Calculations on PtGeTe (space group Pca2$_{1}$) with rev-vdW-DF2 (remark: doubtful: the gap is so narrow that the bands may be crossed or inverted) yield a calculated band gap of 0.02 eV.